Calculated properties

r²SCAN predicts that PaSc2Co2 [Immm] has an ε′(633 nm) of 7.8 and an Im(ε) at 633 nm of 29.
r²SCAN gives orthorhombic Hf₃Cu₂Al₃ [Cmcm, orthorhombic] an ε′(633 nm) of -2.9 and an Im(ε) at 633 nm of 16.
r²SCAN predicts that Ru3Sn7 [Im-3m] has an ε′(633 nm) of 11 and an Im(ε) at 633 nm of 11.
r²SCAN gives hexagonal Y₂TaIr₃ [P6₃/mmc, hexagonal] an ε′(633 nm) of 6.0 and an Im(ε) at 633 nm of 23.